Sr2Ti7O16 [R-3] was studied in DFT (r2SCAN), where its isochoric heat capacity (50 K) equals 45 J/(mol K), its isochoric heat capacity (100 K) equals 160 J/(mol K), its isochoric heat capacity (200 K) equals 360 J/(mol K), its isochoric heat capacity (298 K) equals 468 J/(mol K), its isochoric heat capacity (600 K) equals 575 J/(mol K) and its isochoric heat capacity (1000 K) equals 605 J/(mol K).
ordered Ni₃In₀.₅Ga₀.₅ [P4/mmm, #123] was studied in PBEsol+DMFT, where its electronic heat capacity coefficient γ equals 24.072 mJ/(mol K²).
LaPd₄Zn₈ [I4/mmm, #139] was studied in DFT (r2SCAN), where its energy above hull equals 67 meV/atom, its cohesive energy equals 2.93 eV/atom, its states at Fermi level equals 0.47 per eV per atom, its unenhanced Sommerfeld coefficient equals 14.4 mJ/(mol K²) and its density equals 8.61 g/cm³.
Fe₄IrRh₃ [Pmmm, #47] was studied in DFT (r2SCAN), where its energy above hull equals 11 meV/atom, its cohesive energy equals 5.48 eV/atom, its states at Fermi level equals 0.82 per eV per atom, its unenhanced Sommerfeld coefficient equals 15.44 mJ/(mol K²), its density equals 11.18 g/cm³ and its formation energy with spin-orbit coupling equals -0.212 eV/atom.
Ba₈Ca [I4/mmm, #139] was studied in DFT (r2SCAN), where its energy above hull equals 14 meV/atom, its cohesive energy equals 2.03 eV/atom, its states at Fermi level equals 1.03 per eV per atom, its unenhanced Sommerfeld coefficient equals 21.78 mJ/(mol K²) and its density equals 3.28 g/cm³.
Within PBEsol+DMFT, Pt₂S₈VZr [P3m1, #156] is found to have an electronic heat capacity coefficient γ of 46.90 mJ/(mol K²).
Within DFT (r2SCAN), B₂Fe [Pnma, #62] is found to have an isochoric heat capacity (50 K) of 0.9 J/(mol K), an isochoric heat capacity (100 K) of 8.1 J/(mol K), an isochoric heat capacity (200 K) of 31.2 J/(mol K), an isochoric heat capacity (298 K) of 47.1 J/(mol K), an isochoric heat capacity (600 K) of 65.7 J/(mol K) and an isochoric heat capacity (1000 K) of 71.4 J/(mol K).
Within PBEsol+DMFT, BaVS3 [Pm-3m] (at 2 GPa) is found to have an electronic heat capacity coefficient γ of 8.240 mJ/(mol K²).
Within DFT (r2SCAN), FeSn [Pmma, #51] is found to have an energy above hull of 151 meV/atom, a cohesive energy of 3.81 eV/atom, a states at Fermi level of 0.49 per eV per atom, an unenhanced Sommerfeld coefficient of 2.30 mJ/(mol K²), a density of 7.84 g/cm³ and a formation energy with spin-orbit coupling of 0.154 eV/atom.
CeRh2Ge2 [I4/mmm] was studied in DFT (r2SCAN), where its energy above hull equals 0.0 meV/atom, its cohesive energy equals 5.45 eV/atom, its states at Fermi level equals 0.76 per eV per atom, its unenhanced Sommerfeld coefficient equals 8.95 mJ/(mol K²) and its density equals 8.96 g/cm³.
CoOsZr₂ [R3̄m, #166] (+3% biaxial strain in (110), no Poisson relaxation) was studied in PBEsol+DMFT (remark: not the ground state), where its electronic heat capacity coefficient γ equals 23.220 mJ/(mol K²).
VCoB3 [Cmcm] was studied in DFT (r2SCAN), where its vibrational entropy (50 K) equals 0.5 J/(mol K), its vibrational entropy (100 K) equals 7.0 J/(mol K), its vibrational entropy (200 K) equals 32.0 J/(mol K), its vibrational entropy (298 K) equals 58.5 J/(mol K), its vibrational entropy (600 K) equals 125.5 J/(mol K) and its vibrational entropy (1000 K) equals 183.5 J/(mol K).
PtY₃Zn₂ [P3̄m1, #164] was studied in DFT (r2SCAN), where its energy above hull equals 22 meV/atom, its cohesive energy equals 4.20 eV/atom, its states at Fermi level equals 0.54 per eV per atom, its unenhanced Sommerfeld coefficient equals 7.62 mJ/(mol K²), its density equals 7.48 g/cm³ and its formation energy with spin-orbit coupling equals -0.696 eV/atom.
Within DFT (r2SCAN), α′-Ag₃In is found to have an energy above hull of 13 meV/atom, a cohesive energy of 2.79 eV/atom, a states at Fermi level of 0.29 per eV per atom, an unenhanced Sommerfeld coefficient of 2.76 mJ/(mol K²) and a density of 9.92 g/cm³.
Within DFT (r2SCAN), LaIn2Ge [P4mm] is found to have an energy above hull of 8 meV/atom, a cohesive energy of 3.73 eV/atom, a states at Fermi level of 0.31 per eV per atom, an unenhanced Sommerfeld coefficient of 2.88 mJ/(mol K²) and a density of 6.98 g/cm³.
AlC₂Cr₃ [P6₃/mmc, #194] was studied in DFT (r2SCAN), where its isochoric heat capacity (50 K) equals 9.6 J/(mol K), its isochoric heat capacity (100 K) equals 43.8 J/(mol K), its isochoric heat capacity (200 K) equals 90.6 J/(mol K), its isochoric heat capacity (298 K) equals 114.6 J/(mol K), its isochoric heat capacity (600 K) equals 138.6 J/(mol K) and its isochoric heat capacity (1000 K) equals 145.2 J/(mol K).
Within DFT (r2SCAN), Hg₂K₂ORb₂ [C2/m, #12] is found to have an energy above hull of 60 meV/atom, a cohesive energy of 1.58 eV/atom, a states at Fermi level of 0.28 per eV per atom, an unenhanced Sommerfeld coefficient of 4.55 mJ/(mol K²), a density of 4.44 g/cm³ and a formation energy with spin-orbit coupling of -0.591 eV/atom.
FrUZrTe5 [Pmma] was studied in r2SCAN+rVV10, where its energy above hull equals 0.0 meV/atom, its states at Fermi level equals 0.32 per eV per atom, its unenhanced Sommerfeld coefficient equals 5.92 mJ/(mol K²), its density equals 6.96 g/cm³ and its formation energy with spin-orbit coupling equals -1.073 eV/atom.
Within r2SCAN+U, F₆FeNaSr [P2₁2₁2₁, #19] is found to have an isochoric heat capacity (50 K) of 44.1 J/(mol K), an isochoric heat capacity (100 K) of 101.7 J/(mol K), an isochoric heat capacity (200 K) of 168.3 J/(mol K), an isochoric heat capacity (298 K) of 194.4 J/(mol K), an isochoric heat capacity (600 K) of 216.0 J/(mol K) and an isochoric heat capacity (1000 K) of 221.4 J/(mol K).
CsHg₂KSb₂ [P3̄m1, #164] was studied in r2SCAN+rVV10, where its energy above hull equals 0.0 meV/atom, its cohesive energy equals 1.93 eV/atom, its states at Fermi level equals 0.03 per eV per atom, its unenhanced Sommerfeld coefficient equals 0.42 mJ/(mol K²), its density equals 6.24 g/cm³ and its formation energy with spin-orbit coupling equals -0.494 eV/atom.
Hf₆MoZn₅ [Cmmm, #65] was studied in DFT (r2SCAN), where its energy above hull equals 0.0 meV/atom, its cohesive energy equals 4.51 eV/atom, its states at Fermi level equals 0.63 per eV per atom, its unenhanced Sommerfeld coefficient equals 17.8 mJ/(mol K²), its density equals 11.58 g/cm³ and its formation energy with spin-orbit coupling equals -0.245 eV/atom.
Nb₂Ru [I4/mmm, #139] was studied in PBEsol+DMFT, where its electronic heat capacity coefficient γ equals 8.142 mJ/(mol K²).
Within DFT (r2SCAN), LiNbO3-type O₃SnZn is found to have a volume at 300 K of 11.36 Å³/atom, a density at 300 K of 6.78 g/cm³, a static bulk modulus of 193 GPa, a bulk modulus at 0 K of 188 GPa, a bulk modulus at 300 K of 185 GPa and a heat capacity at constant pressure at 300 K of 98.5 J/(mol K).
Ba2Sr4Sb3O2 [I4/mmm] was studied in r2SCAN+rVV10, where its energy above hull equals 90 meV/atom, its cohesive energy equals 4.27 eV/atom, its states at Fermi level equals 0.48 per eV per atom, its unenhanced Sommerfeld coefficient equals 12.5 mJ/(mol K²), its density equals 4.91 g/cm³ and its formation energy with spin-orbit coupling equals -1.883 eV/atom.
ScZn₉Zr₂ [R3̄m, #166] was studied in DFT (r2SCAN), where its energy above hull equals 11 meV/atom, its cohesive energy equals 2.71 eV/atom, its states at Fermi level equals 0.44 per eV per atom, its unenhanced Sommerfeld coefficient equals 12.4 mJ/(mol K²) and its density equals 7.02 g/cm³.
Fe6GaSi [P4/mmm] was studied in DFT (r2SCAN), where its energy above hull equals 2 meV/atom, its cohesive energy equals 4.61 eV/atom, its states at Fermi level equals 0.42 per eV per atom, its unenhanced Sommerfeld coefficient equals 7.84 mJ/(mol K²) and its density equals 7.62 g/cm³.
AuIn₆Sr₂ [P3̄m1, #164] was studied in DFT (r2SCAN), where its energy above hull equals 67 meV/atom, its cohesive energy equals 2.84 eV/atom, its states at Fermi level equals 0.45 per eV per atom, its unenhanced Sommerfeld coefficient equals 9.63 mJ/(mol K²), its density equals 7.26 g/cm³ and its formation energy with spin-orbit coupling equals -0.472 eV/atom.
Within PBEsol+DMFT, CoInMg₂Zn₂ [C2/m, #12] is found to have an electronic heat capacity coefficient γ of 9.492 mJ/(mol K²).
Within DFT (r2SCAN), Fe2P-type CoNiP is found to have an energy above hull of 0.0 meV/atom, a cohesive energy of 4.76 eV/atom, a states at Fermi level of 0.28 per eV per atom, an unenhanced Sommerfeld coefficient of 1.98 mJ/(mol K²) and a density of 7.81 g/cm³.
Within DFT (r2SCAN), La2Ni12P7 [P-6] is found to have an energy above hull of 60 meV/atom, a cohesive energy of 4.92 eV/atom, a states at Fermi level of 0.44 per eV per atom, an unenhanced Sommerfeld coefficient of 21.8 mJ/(mol K²) and a density of 7.39 g/cm³.
CeNiSn [Pnma, #62] was studied in DFT (r2SCAN), where its energy above hull equals 27 meV/atom, its cohesive energy equals 4.59 eV/atom, its states at Fermi level equals 1.05 per eV per atom, its unenhanced Sommerfeld coefficient equals 7.44 mJ/(mol K²), its density equals 8.13 g/cm³ and its formation energy with spin-orbit coupling equals -0.627 eV/atom. As measured, it has a Sommerfeld coefficient of 201 mJ/(mol K²) (extrapolated to 0 K from data above 7 K, before gap opens, specific heat).
Within PET-OMAD-S (machine-learned potential), Ca₂P₂Sr [P3̄m1, #164] is found to have a lowest optical phonon at the zone centre (negative if imaginary) of 109.7 cm⁻¹, a mean linear thermal expansion coefficient at 300 K of 14.05 10⁻⁶/K, a mean Grüneisen parameter at 300 K of 1.170, a heat capacity at constant pressure at 300 K of 118.70 J/(mol K) and an entropy at 298.15 K of 165.00 J/(mol K).